First-principles data

cubic inverse perovskite Sr3SiO by MACE-MPA-0 (machine-learned potential) => isotropic Poisson ratio (VRH) 0.188, longitudinal sound speed in the polycrystalline material 4.830 km s⁻¹, transverse elastic wave velocity in the polycrystal 2.995 km s⁻¹, Debye characteristic temperature from elastic data 333.1 K
Ti3TaN (titanium tantalum nitride) in Pm-3m by vdW-DF-cx => isotropic Poisson ratio (VRH) 0.282, longitudinal sound speed in the polycrystalline material 6.372 km s⁻¹, transverse elastic wave velocity in the polycrystal 3.513 km s⁻¹, Debye characteristic temperature from elastic data 481.0 K
intermetallic Pd6AlIn in Fm-3m by GGA-PBEsol => isotropic Poisson ratio (VRH) 0.366, longitudinal sound speed in the polycrystalline material 4.838 km s⁻¹, transverse elastic wave velocity in the polycrystal 2.226 km s⁻¹, Debye characteristic temperature from elastic data 302.9 K